Simulation summary

* Ga4Se3S (P21/m), temperature: 300: Boltzmann equation in r2SCAN+rVV10 direction-averaged lattice contribution to the thermal conductivity at 300 K from Boltzmann transport theory at the r2SCAN level 15.11 W m⁻¹ K⁻¹, smallest principal value of the lattice thermal conductivity tensor at 300 K from the Boltzmann transport equation with r²SCAN 1.74 W m⁻¹ K⁻¹, r2SCAN Boltzmann-transport lattice thermal conductivity anisotropy (highest/lowest direction) at 300 K 12.92, average relative linewidth ⟨Γ/ω⟩ at 300 K from the r2SCAN phonon Boltzmann equation 0.60 %, wave-like tunneling fraction of the lattice thermal conductivity at 300 K from the Boltzmann transport equation with r2SCAN 1.00 %
* GaAl(BO₃)₂ (R-3), temperature: 300, grain: 20: Boltzmann equation in r2SCAN direction-averaged lattice contribution to the thermal conductivity at 300 K from Boltzmann transport theory at the r2SCAN level 20.72 W m⁻¹ K⁻¹, smallest principal value of the lattice thermal conductivity tensor at 300 K from the Boltzmann transport equation with r²SCAN 19.62 W m⁻¹ K⁻¹, r2SCAN Boltzmann-transport lattice thermal conductivity anisotropy (highest/lowest direction) at 300 K 1.08, average relative linewidth ⟨Γ/ω⟩ at 300 K from the r2SCAN phonon Boltzmann equation 0.82 %, wave-like tunneling fraction of the lattice thermal conductivity at 300 K from the Boltzmann transport equation with r2SCAN 1.69 %, direction-averaged κ_L (r2SCAN, 300 K, 20 nm grains) 7.6 W m⁻¹ K⁻¹
* RbCuHfTe₃ (Pnma), temperature: 300, grain: 20: Boltzmann equation in r2SCAN direction-averaged lattice contribution to the thermal conductivity at 300 K from Boltzmann transport theory at the r2SCAN level 0.99 W m⁻¹ K⁻¹, smallest principal value of the lattice thermal conductivity tensor at 300 K from the Boltzmann transport equation with r²SCAN 0.33 W m⁻¹ K⁻¹, r2SCAN Boltzmann-transport lattice thermal conductivity anisotropy (highest/lowest direction) at 300 K 5.34, average relative linewidth ⟨Γ/ω⟩ at 300 K from the r2SCAN phonon Boltzmann equation 3.15 %, wave-like tunneling fraction of the lattice thermal conductivity at 300 K from the Boltzmann transport equation with r2SCAN 12.14 %, direction-averaged κ_L (r2SCAN, 300 K, 20 nm grains) 0.655 W m⁻¹ K⁻¹
* Cu₃Au₃Ta₂Te₈ (R3m), temperature: 300: Boltzmann equation in r2SCAN direction-averaged lattice contribution to the thermal conductivity at 300 K from Boltzmann transport theory at the r2SCAN level 1.77 W m⁻¹ K⁻¹, smallest principal value of the lattice thermal conductivity tensor at 300 K from the Boltzmann transport equation with r²SCAN 1.77 W m⁻¹ K⁻¹, r2SCAN Boltzmann-transport lattice thermal conductivity anisotropy (highest/lowest direction) at 300 K 1.01, average relative linewidth ⟨Γ/ω⟩ at 300 K from the r2SCAN phonon Boltzmann equation 2.61 %, wave-like tunneling fraction of the lattice thermal conductivity at 300 K from the Boltzmann transport equation with r2SCAN 2.86 %